Calculated properties

| Crystal | Symmetry | Theory | Result |
|---|---|---|---|
| Dy2InGe2 | P4/mbm | DFT (r2SCAN) | number of 4s electrons per germanium atom in filled states 1.3; centroid of the occupied Ge 4s PDOS (E$_F$ = 0) -9.01 eV; number of 4p electrons per germanium atom in filled states 2.9; centroid of the occupied Ge 4p PDOS (E$_F$ = 0) -3.15 eV |
| triclinic Cs$_3$BiO$_4$ | No. 2 | DFT (r2SCAN) | number of 5p electrons per cesium atom in filled states 5.9; barycentre of the filled part of the Cs 5p band referenced to the valence band edge E$_v$ -7.18 eV; number of 6s electrons per bismuth atom in filled states 1.0; barycentre of the filled part of the Bi 6s band referenced to the valence band edge E$_v$ -8.08 eV; number of 6p electrons per bismuth atom in filled states 1.2; barycentre of the filled part of the Bi 6p band referenced to the valence band edge E$_v$ -2.90 eV |
| cubic Ba$_2$ZrTcO$_6$ | No. 225 | DFT (r2SCAN) | number of 2p electrons per oxygen atom in filled states 5.0; barycentre of the filled part of the O 2p band referenced to the valence band edge E$_v$ -3.59 eV |
| Y3Co2Sn4 | C2/m | DFT (r2SCAN) | number of 4d electrons per yttrium atom in filled states 2.2; centroid of the occupied Y 4d PDOS (E$_F$ = 0) -2.21 eV; number of 3d electrons per cobalt atom in filled states 7.8; centroid of the occupied Co 3d PDOS (E$_F$ = 0) -2.20 eV; number of 5s electrons per tin atom in filled states 1.4; centroid of the occupied Sn 5s PDOS (E$_F$ = 0) -7.88 eV |
| triclinic (C$_8$H$_{14}$N$_2$)Br$_2$ | No. 2 | r²SCAN+rVV10 | number of 4p electrons per bromine atom in filled states 5.7; barycentre of the filled part of the Br 4p band referenced to the valence band edge E$_v$ -0.57 eV |
| tetragonal Ra$_2$PoF$_2$ | No. 139 | r²SCAN+rVV10 | number of 6p electrons per polonium atom in filled states 5.4; barycentre of the filled part of the Po 6p band referenced to the valence band edge E$_v$ -0.98 eV; number of 2p electrons per fluorine atom in filled states 5.8; barycentre of the filled part of the F 2p band referenced to the valence band edge E$_v$ -5.22 eV |
| orthorhombic YMn6Ge6 | Immm, orthorhombic | DFT (r2SCAN) | number of 4d electrons per yttrium atom in filled states 2.4; centroid of the occupied Y 4d PDOS (E$_F$ = 0) -3.23 eV; number of 3d electrons per manganese atom in filled states 5.9; centroid of the occupied Mn 3d PDOS (E$_F$ = 0) -2.13 eV; number of 4s electrons per germanium atom in filled states 1.4; centroid of the occupied Ge 4s PDOS (E$_F$ = 0) -9.02 eV |
| tetragonal ZrTi$_2$Co$_3$ | No. 123 | DFT (r2SCAN) | number of 4d electrons per zirconium atom in filled states 3.3; centroid of the occupied Zr 4d PDOS (E$_F$ = 0) -2.37 eV; number of 3d electrons per titanium atom in filled states 2.9; centroid of the occupied Ti 3d PDOS (E$_F$ = 0) -2.30 eV; number of 3d electrons per cobalt atom in filled states 7.8; centroid of the occupied Co 3d PDOS (E$_F$ = 0) -2.54 eV |
| orthorhombic LiTl | No. 64 | DFT (r2SCAN) | number of 6s electrons per thallium atom in filled states 1.5; centroid of the occupied Tl 6s PDOS (E$_F$ = 0) -6.27 eV; number of 6p electrons per thallium atom in filled states 2.1; centroid of the occupied Tl 6p PDOS (E$_F$ = 0) -2.20 eV |
| C12H20N14Ni | P-1 | r²SCAN+rVV10 | number of 3d electrons per nickel atom in filled states 8.3; barycentre of the filled part of the Ni 3d band referenced to the valence band edge E$_v$ -1.62 eV; number of 2p electrons per carbon atom in filled states 2.6; barycentre of the filled part of the C 2p band referenced to the valence band edge E$_v$ -6.31 eV; number of 2p electrons per nitrogen atom in filled states 3.5; barycentre of the filled part of the N 2p band referenced to the valence band edge E$_v$ -4.92 eV |
| hexagonal SmNiIn | No. 189 | DFT (r2SCAN) | number of 5p electrons per indium atom in filled states 2.3; centroid of the occupied In 5p PDOS (E$_F$ = 0) -2.36 eV |
| orthorhombic La$_3$CeO$_4$Cl$_4$ | No. 25 | r²SCAN+U | number of 4f electrons per cerium atom in filled states 1.2; barycentre of the filled part of the Ce 4f band referenced to the valence band edge E$_v$ -0.38 eV; number of 2p electrons per oxygen atom in filled states 4.7; barycentre of the filled part of the O 2p band referenced to the valence band edge E$_v$ -3.75 eV; number of 3p electrons per chlorine atom in filled states 5.4; barycentre of the filled part of the Cl 3p band referenced to the valence band edge E$_v$ -4.50 eV |
| monoclinic K$_2$CN$_4$O$_5$ | No. 14 | DFT (r2SCAN) | number of 3p electrons per potassium atom in filled states 6.0; barycentre of the filled part of the K 3p band referenced to the valence band edge E$_v$ -11.22 eV; number of 2p electrons per carbon atom in filled states 1.7; barycentre of the filled part of the C 2p band referenced to the valence band edge E$_v$ -6.14 eV; number of 2p electrons per nitrogen atom in filled states 2.6; barycentre of the filled part of the N 2p band referenced to the valence band edge E$_v$ -4.36 eV |
| monoclinic Tl$_2$CuS$_6$ | No. 15 | r²SCAN+rVV10 | number of 6s electrons per thallium atom in filled states 1.9; centroid of the occupied Tl 6s PDOS (E$_F$ = 0) -4.75 eV; number of 6p electrons per thallium atom in filled states 0.9; number of 3d electrons per copper atom in filled states 9.6; centroid of the occupied Cu 3d PDOS (E$_F$ = 0) -2.76 eV; number of 3p electrons per sulfur atom in filled states 4.3 |
| tetragonal Ba$_3$InSe$_4$Br | No. 140 | r²SCAN+rVV10 | number of 5p electrons per barium atom in filled states 6.0; barycentre of the filled part of the Ba 5p band referenced to the valence band edge E$_v$ -12.46 eV; number of 5s electrons per indium atom in filled states 1.0; barycentre of the filled part of the In 5s band referenced to the valence band edge E$_v$ -6.02 eV; number of 5p electrons per indium atom in filled states 1.7; number of 4p electrons per selenium atom in filled states 5.1 |
| MnGe | P6/mmm | DFT (r2SCAN) | number of 3d electrons per manganese atom in filled states 5.9; centroid of the occupied Mn 3d PDOS (E$_F$ = 0) -2.26 eV; number of 4s electrons per germanium atom in filled states 1.5; centroid of the occupied Ge 4s PDOS (E$_F$ = 0) -9.05 eV; number of 4p electrons per germanium atom in filled states 2.9; centroid of the occupied Ge 4p PDOS (E$_F$ = 0) -3.52 eV |
| orthorhombic Ba$_2$MnSe$_4$ | No. 62 | r²SCAN+rVV10 | number of 5p electrons per barium atom in filled states 6.0; centroid of the occupied Ba 5p PDOS (E$_F$ = 0) -12.96 eV; number of 3d electrons per manganese atom in filled states 5.5; centroid of the occupied Mn 3d PDOS (E$_F$ = 0) -2.99 eV; number of 4p electrons per selenium atom in filled states 5.0; centroid of the occupied Se 4p PDOS (E$_F$ = 0) -2.35 eV |
| rhombohedral KSn$_2$(PO$_4$)$_3$ | No. 148 | DFT (r2SCAN) | number of 3p electrons per potassium atom in filled states 6.0; barycentre of the filled part of the K 3p band referenced to the valence band edge E$_v$ -10.53 eV; number of 5s electrons per tin atom in filled states 0.6; barycentre of the filled part of the Sn 5s band referenced to the valence band edge E$_v$ -8.05 eV; number of 5p electrons per tin atom in filled states 0.9; barycentre of the filled part of the Sn 5p band referenced to the valence band edge E$_v$ -5.48 eV |
| tetragonal Y$_2$Rh$_4$GaGe$_3$ | No. 115 | DFT (r2SCAN) | number of 4d electrons per yttrium atom in filled states 1.9; centroid of the occupied Y 4d PDOS (E$_F$ = 0) -2.65 eV; number of 4d electrons per rhodium atom in filled states 8.4; centroid of the occupied Rh 4d PDOS (E$_F$ = 0) -2.89 eV; number of 4s electrons per gallium atom in filled states 1.1; centroid of the occupied Ga 4s PDOS (E$_F$ = 0) -7.06 eV |
| Ba2Eu2BiAsO | I4mm | r²SCAN+rVV10 | number of 5p electrons per barium atom in filled states 5.9; centroid of the occupied Ba 5p PDOS (E$_F$ = 0) -14.41 eV; number of 5d electrons per europium atom in filled states 1.3; centroid of the occupied Eu 5d PDOS (E$_F$ = 0) -3.41 eV; number of 4f electrons per europium atom in filled states 6.9; centroid of the occupied Eu 4f PDOS (E$_F$ = 0) -0.32 eV |
| tetragonal CoAuZn5 | P4/mmm, tetragonal | DFT (r2SCAN) | number of 3d electrons per cobalt atom in filled states 8.0; centroid of the occupied Co 3d PDOS (E$_F$ = 0) -2.31 eV; number of 5d electrons per gold atom in filled states 9.8; centroid of the occupied Au 5d PDOS (E$_F$ = 0) -4.88 eV; number of 3d electrons per zinc atom in filled states 10; centroid of the occupied Zn 3d PDOS (E$_F$ = 0) -7.77 eV |
| monoclinic Tl$_5$NpS$_4$ | No. 12 | r²SCAN+rVV10 | number of 6s electrons per thallium atom in filled states 1.7; centroid of the occupied Tl 6s PDOS (E$_F$ = 0) -5.62 eV; number of 6p electrons per thallium atom in filled states 1.1; number of 6d electrons per neptunium atom in filled states 2.0; number of 5f electrons per neptunium atom in filled states 4.2; centroid of the occupied Np 5f PDOS (E$_F$ = 0) -0.70 eV |
| cubic IrBe$_5$ | No. 216 | DFT (r2SCAN) | number of 5d electrons per iridium atom in filled states 7.9; centroid of the occupied Ir 5d PDOS (E$_F$ = 0) -2.98 eV |
| monoclinic K$_3$CaCe$_2$O$_6$ | No. 12 | r²SCAN+U | number of 3p electrons per potassium atom in filled states 5.9; centroid of the occupied K 3p PDOS (E$_F$ = 0) -14.74 eV; number of 5d electrons per cerium atom in filled states 1.4; centroid of the occupied Ce 5d PDOS (E$_F$ = 0) -4.13 eV; number of 4f electrons per cerium atom in filled states 1.0; centroid of the occupied Ce 4f PDOS (E$_F$ = 0) -1.50 eV |
| tetragonal La$_2$AgZn$_3$Sn$_4$ | No. 115 | DFT (r2SCAN) | number of 5d electrons per lanthanum atom in filled states 2.2; centroid of the occupied La 5d PDOS (E$_F$ = 0) -2.73 eV; number of 4f electrons per lanthanum atom in filled states 0.2; centroid of the occupied La 4f PDOS (E$_F$ = 0) -1.39 eV; number of 4d electrons per silver atom in filled states 9.8; centroid of the occupied Ag 4d PDOS (E$_F$ = 0) -5.58 eV |
| rhombohedral Pu$_2$Zn$_{17}$ | No. 166 | DFT (r2SCAN) | number of 6d electrons per plutonium atom in filled states 3.9; centroid of the occupied Pu 6d PDOS (E$_F$ = 0) -2.60 eV; number of 5f electrons per plutonium atom in filled states 5.5; centroid of the occupied Pu 5f PDOS (E$_F$ = 0) -1.05 eV; number of 3d electrons per zinc atom in filled states 10; centroid of the occupied Zn 3d PDOS (E$_F$ = 0) -7.68 eV |
| triclinic C$_{14}$H$_9$ClN$_4$O$_5$S | No. 2 | r²SCAN+rVV10 | number of 2p electrons per carbon atom in filled states 2.5; barycentre of the filled part of the C 2p band referenced to the valence band edge E$_v$ -5.38 eV; number of 1s electrons per hydrogen atom in filled states 0.6; barycentre of the filled part of the H 1s band referenced to the valence band edge E$_v$ -6.61 eV; number of 2p electrons per oxygen atom in filled states 4.4; barycentre of the filled part of the O 2p band referenced to the valence band edge E$_v$ -4.14 eV |
| high-temperature La$_2$WO$_6$ | - | DFT (r2SCAN) | number of 2p electrons per oxygen atom in filled states 4.8; barycentre of the filled part of the O 2p band referenced to the valence band edge E$_v$ -2.07 eV |
| triclinic C$_{13}$H$_{19}$ClO$_3$ | No. 2 | r²SCAN+rVV10 | number of 2p electrons per carbon atom in filled states 2.8; barycentre of the filled part of the C 2p band referenced to the valence band edge E$_v$ -4.65 eV; number of 1s electrons per hydrogen atom in filled states 0.7; barycentre of the filled part of the H 1s band referenced to the valence band edge E$_v$ -4.86 eV; number of 2p electrons per oxygen atom in filled states 4.6; barycentre of the filled part of the O 2p band referenced to the valence band edge E$_v$ -3.41 eV |
| NaLaSn2Se4 | P2/m | r²SCAN+rVV10 | number of 5d electrons per lanthanum atom in filled states 1.8; number of 4f electrons per lanthanum atom in filled states 0.2; barycentre of the filled part of the La 4f band referenced to the valence band edge E$_v$ -1.96 eV; number of 5s electrons per tin atom in filled states 1.9; barycentre of the filled part of the Sn 5s band referenced to the valence band edge E$_v$ -5.69 eV; number of 5p electrons per tin atom in filled states 1.6 |
| Ba2YFeO6 | Fm-3m | r²SCAN+U | number of 2p electrons per oxygen atom in filled states 5.1; barycentre of the filled part of the O 2p band referenced to the valence band edge E$_v$ -1.90 eV |
| orthorhombic Ti$_8$MnSi$_2$ | No. 71 | DFT (r2SCAN) | number of 3d electrons per titanium atom in filled states 3.0; centroid of the occupied Ti 3d PDOS (E$_F$ = 0) -1.60 eV; number of 3d electrons per manganese atom in filled states 6.0; centroid of the occupied Mn 3d PDOS (E$_F$ = 0) -1.92 eV; number of 3p electrons per silicon atom in filled states 3.3; centroid of the occupied Si 3p PDOS (E$_F$ = 0) -3.38 eV |